DFT results

formula & symmetry & case & lab value & functional & remark & result \\
\hline
Cs2LiMo3F12 & R-3m & - & - & r2SCAN+U & - & local magnetic moment on Mo 1.68 Bohr magnetons \\
Sr2La4As3O2 & I4/mmm & - & - & r2SCAN+rVV10 & - & D(EF) 0.21 per eV per atom \\
orthorhombic CsSiF5 & Imm2, No. 44 & - & - & r2SCAN shifted to the HSE06 gap & - & refractive index along the a axis at 589 nm 1.33; n (E ∥ b, λ = 589 nm) 1.32; nc(589 nm) 1.32 \\
BaNb2N4 & Cc & - & - & r2SCAN meta-GGA & - & largest longitudinal component of the piezoelectric stress tensor in any direction 1.02 C m⁻²; highest longitudinal piezoelectric coefficient g 318 mV m/N; largest electromechanical coupling k_t² 12.8 %; maximum squared thickness-shear coupling factor 27.2 %; highest e31,f under substrate clamping 1.45 C m⁻²; highest figure of merit for piezoelectric energy harvesting 12.8 GPa \\
orthorhombic Sr2Si & Pnma & electrons & - & r2SCAN with spin–orbit coupling & The undoped crystal's own electrons and holes change the coefficient by 10 μV/K or more up to 10¹⁹ per cm³ at 900 K, and the second set's often at heavier doping and lower temperature too. Those values hang on the gap, and on giving electrons and holes the same relaxation time. r2SCAN usually makes a gap too narrow & Seebeck coefficient at room temperature and a carrier concentration of 1e+18 cm⁻³ -351 μV/K; Seebeck coefficient at room temperature and a carrier concentration of 1e+19 cm⁻³ -168 μV/K; Seebeck coefficient at room temperature and a carrier concentration of 1e+20 cm⁻³ -50 μV/K \\
herzenbergite (SnS) & - & rhenium-for-tin substitution, 1 out of 16 & - & r2SCAN meta-GGA & - & net spin magnetic moment per cell 1 Bohr magnetons; highest spin magnetic moment among all atomic sites 0.698 Bohr magnetons \\
ScNbMoC3 & P3m1 & - & - & DFT (PBEsol) & - & bulk modulus 276 GPa \\
monoclinic C13H16O3Si & Cc, No. 9 & - & - & r2SCAN+rVV10 & - & electron m* (∥ b) 9.6 m_0; electron effective mass at 11° from the a axis 50 m_0 \\
tetragonal MgHfNi2 intermetallic & P4/mmm, No. 123 & - & - & r2SCAN meta-GGA & - & volume 15.2 Å³ per atom \\
orthorhombic InCuSeS & I212121, No. 24 & - & - & r2SCAN with spin–orbit coupling & The undoped crystal's own electrons and holes change the coefficient by 10 μV/K or more up to 10¹⁸ per cm³ at 300 K, up to 10¹⁹ at 600 K and up to 10²⁰ at 900 K, and the second set's often at heavier doping and lower temperature too. Those values, of which some even have their sign reversed, hang on the gap, and on giving electrons and holes the same relaxation time. r2SCAN usually makes a gap too narrow. HSE06 gives these bands a gap of 0.97 eV & Seebeck coefficient α at room temperature without doping -260 μV/K; Seebeck coefficient α at 600 K without doping -128 μV/K; Seebeck coefficient α at 900 K without doping -94 μV/K \\
monoclinic RuPSe & P21/c, No. 14 & arsenic-for-selenium substitution, growth conditions giving the lowest defect formation energy & - & r2SCAN with HSE06 band edges & further charges may be stable & ΔHf (EF = E_VBM + Eg/2) 0.46 eV \\
triclinic aluminum titanium oxide (AlTiO3) & P1, No. 1 & - & - & r2SCAN+U & - & largest magnetic moment from the spin density integrated over an atomic sphere 0.68 Bohr magnetons \\
CuBr-IV & - & - & CuBr (F-43m): hole mass = 1.4 m_e & r2SCAN+rVV10 & - & n-type DOS effective mass 0.27 m_0; electron effective density of states (Nc) at room temperature 3.4e+18 cm^-3; gap to the next-higher conduction band 2.87 eV; hole effective mass 1.5 m_0; valence band DOS mass 3.0 m_0; effective density of states in the valence band at room temperature 1.3e+20 cm^-3 \\
monoclinic sodium nickel manganese oxide (Na2NiMn2O6) & C2/m, No. 12 & - & - & r2SCAN+U & - & effective hole mass parallel to b 4.6 m_0; effective hole mass parallel to a 6.2 m_0 \\
BeCdGe2As4 & I-4 & +1% uniaxial strain along [001] & - & DFT (PBEsol) & without LO-TO splitting & maximum zone-center phonon frequency (no LO-TO splitting) 481 1/cm \\
B2 IrAl & Pm-3m & Al 2p core level, reference: aluminium, in space group 225 & - & r2SCAN meta-GGA & - & EB referred to the Fermi level 73.58 eV; core-level shift 0.88 eV; initial-state core-level shift 0.21 eV; final-state screening contribution to the chemical shift 0.67 eV \\
rhombohedral chromium titanium molybdenum nitride (CrTi5MoN7) & R3m, No. 160 & cell parameters taken from CrTi5HfN7 & - & DFT (PBEsol) & - & density of states within about 0.4 eV of the Fermi energy 0.472 states/eV per atom; spin polarization near the Fermi level 1.37 %; highest spin magnetic moment among all atomic sites 2.004 Bohr magnetons \\
CsCl-type CsI & - & - & formation enthalpy = -346.6 kJ/mol (B2, 298.15 K) & r2SCAN-L & - & formation energy from the elements -1.71 eV per atom \\
orthorhombic MnIr2 intermetallic & Pnma, No. 62 & - & - & r2SCAN meta-GGA & metallic, and in good metals electrons carry most of the heat & bulk modulus divided by modulus of rigidity 1.92; P-wave velocity VP 4.91 km/s; shear wave velocity 2.72 km/s; mean sound velocity vm 3.03 km/s; θ_Debye 376 K; minimum lattice contribution to the thermal conductivity 1.0 W/mK \\
2H-NiBaO3 & - & - & - & r2SCAN meta-GGA & - & formation energy from the elements -1.96 eV per atom \\
orthorhombic CrRh5 intermetallic & Cmmm, No. 65 & - & - & r2SCAN meta-GGA & - & magnetization 0.13 T; P(EF) 25 % \\
monoclinic Na3BP2O8 & C2/c, No. 15 & - & - & r2SCAN meta-GGA & - & shear modulus 31 GPa; Young's modulus E 80 GPa \\
Ti2GaSb3 & P-4m2 & - & - & r2SCAN meta-GGA & - & volume 20.3 Å³ per atom \\
Y2Ni2Si & C2/c & - & - & r2SCAN meta-GGA & - & D(EF) 0.61 per eV per atom \\
cubic cesium ytterbium bromide (CsYbBr3) & Pm-3m, No. 221 & - & - & r2SCAN+rVV10 & - & average partial charge on cesium by Bader partitioning 0.87 e; average partial charge on ytterbium by Bader partitioning 1.53 e; average partial charge on bromine by Bader partitioning -0.80 e \\
diamond-cubic Ge & - & boron–bismuth complex (B_Ge–Bi_Ge) & - & HSE06 hybrid DFT & - & total magnetisation (charge state 0) 0 Bohr magnetons \\
orthorhombic Fe5Co2Ni intermetallic & Cmm2, No. 35 & - & - & DFT-LDA & - & magnetic moment per atom 1.96 μB per atom \\
KScGeTe3 & P21/m & - & - & r2SCAN+rVV10 & - & first-neighbor distance r(Ge–Te) 2.66 angstrom; first-neighbor distance r(Sc–Te) 2.89 angstrom; first-neighbor distance r(K–Te) 3.47 angstrom \\
monoclinic LaYO4 (010) & Cm, No. 8 & terminated by LaYO4 over LaYO4, from the bulk band edges & - & r2SCAN meta-GGA & - & surface electron affinity χ 0.60 eV \\
MgZnPdO4 & Imma & - & - & r2SCAN shifted to the HSE06 gap & - & calculated onset energy in excess of the band gap Eg 0.56 eV; direct-transition absorption onset at α = 10 × 10⁴ cm⁻¹ 3.48 eV; linear absorption coefficient (direct transitions, 589 nm) 0.00 per μm; photovoltaic efficiency limit of a 0.5 μm film from direct optical transitions 4.3 % \\
C10H18FNO3 & P21 & - & - & HSE06 hybrid DFT & - & calculated direct band gap 6.64 eV; calculated energy gap including spin-orbit interaction 6.54 eV \\
orthorhombic magnesium osmium oxide (MgOsO4) & Cmmm, No. 65 & - & - & r2SCAN meta-GGA & - & effective mass of electrons 4.90 m_0 \\